Calculated properties

1. gamma-Ge3N4 [Fd-3m]: r²SCAN+rVV10 unit cell volume 551.6 Å³, number of formula units Z 8, volume per atom 9.850 Å³
2. Ti4Ta2Sn3C4 [P-6m2]: LDA cell volume V (Z = 1) 179.8 Å³, volume per atom 13.83 Å³
3. TaVC [P3m1]: revTPSS unit-cell volume (3 atoms) 36.80 Å³
4. Na3LiBe2F8 [P21/c]: r2SCAN conventional cell volume 608.2 Å³, number of formula units Z 4
5. Ni5Si [C2/m]: PBEsol volume of the conventional unit cell (Z = 2) 124.3 Å³
6. Y3Si [R-3m]: r2SCAN unit cell volume (hexagonal axes) 365.2 Å³, number of atoms in the cell 12
7. shandite-type Ni3Sn2S2 [R-3m]: r2SCAN unit cell volume (hexagonal axes, Z = 3) 342.1 Å³
8. Mg3MnSe2Te2 [R3m]: PET-OMat-S+D3(BJ) (machine-learned potential) (remark: not the ground state) unit cell volume (hexagonal axes, Z = 3) 689.5 Å³
9. TaNbO5 [Cm]: MACE-MPA-0 (machine-learned potential) unit cell volume 268.5 Å³, number of atoms in the cell 14
10. Rb2LiFeF6 [R-3m]: PBE+U cell volume V (hexagonal axes) 906.0 Å³, number of atoms in the cell 60, volume per atom 15.10 Å³
11. BiTaO4 [Cmmm]: SevenNet-0 (machine-learned potential) cell volume V 174.9 Å³, number of formula units Z 2
12. Al4Te2SeS [P3m1]: PBE+D3(BJ) unit cell volume 212.4 Å³, number of formula units Z 1, volume per atom 26.55 Å³
13. A15 V3Ir: rMS-RPBEl unit cell volume (Z = 2) 107.6 Å³
14. Ca2AgC [Cmcm]: PBEsol unit cell volume 335.7 Å³, number of formula units Z 4, volume per atom 20.98 Å³
15. K2ZnSn2Se6 [P4/ncc]: PBE unit cell volume 1422 Å³, number of formula units Z 4, volume per atom 32.32 Å³
16. Ca2Pd2Al4SiGe [Amm2]: HSE06 conventional cell volume (20 atoms) 375.3 Å³
17. PdCu2Al3 [P4/mmm]: SevenNet-l3i5 (machine-learned potential) cell volume (Z = 1) 82.26 Å³
18. Zr2TlC MAX phase: r2SCAN conventional cell volume 148.4 Å³, number of atoms in the cell 8
19. La2Te2S [Pnma]: HSE06 unit cell volume (Z = 4) 616.0 Å³
20. In4AlP2As3 [Cm]: r2SCAN unit cell volume (20 atoms) 522.4 Å³
21. KCdBi [P4/nmm]: r2SCAN unit cell volume (6 atoms) 203.8 Å³, volume per atom 33.96 Å³
22. Ti4CuNi7Al4 [P-43m]: EAM (force field) volume of the conventional unit cell 223.7 Å³, number of formula units Z 1
23. hexagonal Sb2Te: HSE06+D3(BJ) unit cell volume (Z = 3) 266.3 Å³
24. tetragonal Heusler Rh2FeSb: r2SCAN unit-cell volume (Z = 2) 119.0 Å³, volume per atom 14.87 Å³
25. CsCl-type ZrRu: PBE conventional cell volume (Z = 1) 35.09 Å³, volume per atom 17.54 Å³
26. NaCuO2 [C2/m]: r²SCANh cell volume (Z = 2) 89.92 Å³
27. Mg6GaSn [Amm2]: PET-MAD-S 1.6 (machine-learned potential) unit cell volume (Z = 2) 346.6 Å³
28. Ag2GeS2Te [Imm2]: SG4 unit cell volume (12 atoms) 291.1 Å³, volume per atom 24.26 Å³
29. In5GaN6 [P3m1]: PET-OMat-S (machine-learned potential) conventional cell volume 184.6 Å³, number of atoms in the cell 12
30. Hf4TiCN4 [R3m]: PBE unit cell volume (hexagonal axes, Z = 3) 343.9 Å³, volume per atom 11.46 Å³
31. GeH [R-3m]: HSE06+D3 (remark: doubtful: it relaxed to a cell whose proportions differ from the given one's by over 8%) unit cell volume (hexagonal axes) 219.5 Å³, number of atoms in the cell 12, volume per atom 18.29 Å³
32. MnRh2Cu2 [P4/mmm]: PBE unit-cell volume 131.8 Å³, number of atoms in the cell 10